Calculated properties

With PBEsol, we obtain for the V_Ru (q = 0) defect in RuRhCo (space group I4mm) (27-atom cell, chemical potentials of the pure elements) a formation energy of 2.20 eV.

Calculations on a neutral Ni vacancy in NiPt3Si4 (space group P21/m) (Ni-rich) with r2SCAN yield a formation energy of 1.48 eV.

Calculations on the V_Zr (q = 0) defect in ordered Hf0.75Zr0.25O2 (space group Pm) (48-atom cell, chemical potentials of the pure elements) with HSE06 (remark: doubtful: it includes the strain energy of another functional's geometry) yield a formation energy of 17.02 eV.

With OFR2, we obtain for the V_Al (q = 0) defect (next to 3 Ag and 9 Al) in Ag2Al3 (space group R-3m) (supercell of 35 atoms, under aluminum-rich conditions) (remark: doubtful: it includes the strain energy of another functional's geometry) a formation energy of 0.92 eV.

With r2SCAN+rVV10, we obtain for the V_Te (q = 0) defect in YAgTe2 (space group P3m1) (in the tellurium-rich limit) a formation energy of 2.06 eV.

With r2SCAN, we obtain for the V_Mg (q = 0) defect in KMgBi (space group P6_3/mmc) (in the magnesium-rich limit) a formation energy of 2.11 eV.

Calculations on the V_Pd (q = 0) defect (site 3 of 3) in Pd3NiGe4 (space group Pm) (32-atom cell, chemical potentials of the pure elements) with HSE06 (remark: doubtful: it includes the strain energy of another functional's geometry) yield a formation energy of 2.25 eV.

With PBEsol, we obtain for the Ne_i (q = 0) defect in Cd4Hg2S5Se (space group P3m1) (36-atom cell, chemical potentials of the pure elements) a formation energy of 0.72 eV.

Calculations on the Sr_Y (q = 0) defect in SrYCuS3 (space group Cmcm) (36-atom cell, chemical potentials of the pure elements) with vdW-DF-cx (remark: doubtful: it includes the strain energy of another functional's geometry) yield a formation energy of 1.79 eV.

Calculations on a neutral B vacancy in MgB2C2 (space group Pnnm) (60-atom cell, from the pure elements) with SevenNet-l3i5 (machine-learned potential) yield a formation energy of 4.05 eV.

With LDA, we obtain for a neutral C interstitial in Si11C (space group P-4m2) (48-atom cell, Si-rich) (remark: doubtful: it includes the strain energy of another functional's geometry) a formation energy of 1.44 eV.

Calculations on the Zn_Ga (q = 0) defect (site 5 of 6) in ZnGa6SnN8 (space group Pm) (32-atom cell, chemical potentials of the pure elements) with LDA (remark: doubtful: it includes the strain energy of another functional's geometry) yield a formation energy of 2.04 eV.